Task: estimate the MACE-MPA-0 (machine-learned potential) result for Mn2OsAl3 (P4/mmm, No. 123).
Answer: conventional cell volume 81.16 Å³, number of atoms in the cell 6 and volume per atom 13.53 Å³

Q: What does hybrid DFT (HSE06) give for Mg3BN3 (P4/mmm, No. 123)?
A: The conventional cell volume (7 atoms) is 74.53 Å³ and the volume per atom is 10.65 Å³.

Task: estimate the B3LYP result for SiSe (Cmcm).
Answer: conventional cell volume 338.3 Å³ and number of atoms in the cell 8

Task: estimate the r2SCAN+rVV10 result for BaIn2Te2 (Pmm2, No. 25).
Answer: conventional cell volume 196.4 Å³ and number of formula units Z 1